We ran r2SCAN on LiHg2GaS4 (space group I-42m, #121) and found that its computed band gap Eg is 1.39 eV.
When TiIr2Al5 (space group I4/mmm, #139) is calculated with BEEF-vdW, the computed band gap Eg is 0.00 eV.